VOF [Pmn21] by DFT (r2SCAN) => ρ_calc 4.38 g/cc, ΔE vs. competing phases -40 meV atom⁻¹, cohesive energy of the solid 5.77 eV per atom, D(EF) 0.09 per eV per atom [observed: VOF (rutile, P42/mnm): density 4.41 g/cm³ (X-ray density, X-ray cell)]
Th3CSb [Cmcm] by r2SCAN, from the optical spectrum => intraband plasma energy ħω_p 2.83 eV
NaScS2 [Fd-3m], temperature: 300, bands: hse06, carriers: holes, doping: 19 by perturbation theory (r2SCAN) => ε∞ used in AMSET 5.6
MoZrTiN3 [I4mm] by DFT (PBEsol) => lowest zone-center optical phonon frequency (negative if imaginary) 79.02 cm⁻¹
NaSrTiRuO6 [I-4] by r2SCAN+rVV10 => volume 11.4 Å³ per atom
CuBe2AlTe4 [I-42m] by r2SCAN+rVV10 => ρ_calc 5.20 g/cc, ΔE vs. competing phases 17 meV atom⁻¹, cohesive energy of the solid 3.62 eV per atom
β-Sn [I41/amd], +0.8% biaxial strain in the (001) plane by GFN1-xTB (tight binding) => lowest zone-center optical phonon frequency (negative if imaginary) -54.45 cm⁻¹
PbAlGeH [P3m1] by DFT (LDA) => volume 18.0 Å³ per atom
Cs2KAs [P63/mmc] by r2SCAN+rVV10 => total magnetic moment per atom 0.00 μB per atom
Cs2S2 [Immm] by DFT (r2SCAN) => ρ_calc 3.18 g/cc, cohesive energy of the solid 2.95 eV per atom [observed: density 3.83 g/cm³]
Si2SBr2 [C2/m] by r2SCAN+rVV10 => volume 28.4 Å³ per atom
Pb2Al2Te5 [P-3m1], element: Te by r2SCAN, with a core hole => average Te 3d5/2 binding energy (core-hole method) 572.55 eV, maximum Te 3d5/2 BE difference between sites 1.58 eV